Simulation summary

Formula; Space group; Theory; Result
cubic Ag2O; -; PET-OMat-S (machine-learned potential); unit-cell volume (Z = 2) 111.4 Å³
Na3PuO4; Fmmm; DFT-PBEsol; unit-cell volume (64 atoms) 833.5 Å³
colquiriite-type LiSrAlF6; -; AM05; "unit-cell volume (Z = 2) 233.3 Å³; volume per atom 12.96 Å³"
A15 Mo3Pt; -; DFT-r2SCAN; "unit-cell volume 124.2 Å³; number of atoms in the cell 8; volume per atom 15.53 Å³"
ordered Cd0.5Hg0.5Se; P4/mmm; DFT-PBEsol; "unit-cell volume 90.64 Å³; number of atoms in the cell 4"
Ga4Ge2SeS; I-4; SevenNet-0 (machine-learned potential); "unit-cell volume 378.7 Å³; number of formula units Z 2"
MnCo2Al; Fm-3m; DFT (LDA); "unit-cell volume 171.9 Å³; number of atoms in the cell 16"
Fe2Ga; Cmmm; DFT-PBEsol; "unit-cell volume 70.97 Å³; number of formula units Z 2; volume per atom 11.83 Å³"